First-principles data

formula & space group & case & method & result \\
\hline
Ru7Pb3 & C2/m & - & HSE12s & theoretical VBM–CBM gap 0.00 eV \\
NiBi & No. 63 & - & r2SCAN meta-GGA & spectral extent of optical hyperbolicity 0.00 eV; avg. Im ε$_{inter}$ for λ from 800 to 2500 nm 52 \\
La$_4$Cu$_4$O$_4$Se$_3$S & No. 99 & - & r2SCAN meta-GGA & ε$_∞$ 7.01; ε$_{ionic}$ 13.1; refraction index 2.65; birefringence Δn 0.207; reflectivity below the band gap 0.204; high-frequency polarizability α$_∞$ 45.5 Å³ per formula unit \\
ordered CdS$_{0.25}$Se$_{0.75}$ & No. 31 & - & vdW-DF-C09 & volume 27.6 Å³/atom \\
Ba$_6$Sb$_2$AsN & No. 14 & - & r2SCAN+rVV10 & modulus of rigidity 13.4 GPa; elastic modulus 35.5 GPa; Poisson ratio 0.32; mass density 5.02 g/cm3; bulk modulus −V(∂P/∂V) 32.9 GPa; universal anisotropy factor A$_U$ 0.68 \\
ordered In$_{0.5}$Ga$_{0.5}$Sb & No. 122 & - & r2SCAN meta-GGA & magnetic moment per atom 0.00 μB/atom \\
BaCaPdO$_4$ & No. 10 & - & HSE06 hybrid DFT & highest Γ-point phonon frequency of the simulation cell 527.3 cm⁻¹; mixing energy relative to Ba$_2$PdO$_4$ and Ca$_2$PdO$_4$ in the Cmmm structure -4.990 meV/atom \\
orpiment (As$_2$S$_3$) & No. 14 & temperature: 300, mass of: S, mass: 79.0 & Boltzmann equation in r2SCAN+rVV10, with S's mass set to 79 & orientation-averaged phonon thermal conductivity at 300 K from the Boltzmann transport equation using r²SCAN and a modified mass for one element 2.60 W/(m·K); lattice thermal conductivity along the most conductive direction at 300 K (BTE, r2SCAN, atomic mass of one element changed) 4.82 W/(m·K); lattice thermal conductivity along the least conductive direction at 300 K (BTE, r2SCAN, one element's atomic mass modified) 0.71 W/(m·K); lattice thermal conductivity anisotropy κ$_{max}$/κ$_{min}$ at 300 K with one element's mass changed (BTE, r2SCAN) 6.77; direction-averaged κ$_L$ at 300 K without isotope scattering (r2SCAN phonon BTE, modified atomic mass for one element) 2.62 W/(m·K); r²SCAN BTE mode-averaged phonon linewidth normalized by frequency at 300 K with mass substitution on one element 1.05 % \\
Cr$_2$MnNi$_9$ & No. 123 & - & r2SCAN meta-GGA & interband imaginary permittivity ε″ at 0.5 eV 84; interband imaginary permittivity ε″ at 0.75 eV 61; interband imaginary permittivity ε″ at 1 eV 43; interband imaginary permittivity ε″ at 1.25 eV 38; interband imaginary permittivity ε″ at 1.5 eV 24; interband imaginary permittivity ε″ at 2 eV 32 \\
CdIn$_2$SnAs$_4$ & No. 82 & - & r2SCAN+rVV10 & volume 28.1 Å³/atom \\
double perovskite WMnCa$_{2}$O$_{6}$ & - & - & r2SCAN+U & modulus of rigidity 69.6 GPa; elastic modulus 180 GPa; Poisson ratio 0.29; mass density 5.72 g/cm3; bulk modulus −V(∂P/∂V) 145 GPa; universal anisotropy factor A$_U$ 0.12 \\
NaTlMn$_2$I$_8$ & No. 147 & - & r2SCAN+U+rVV10 & DOS at E$_F$ with SOC 0.62 per eV per atom \\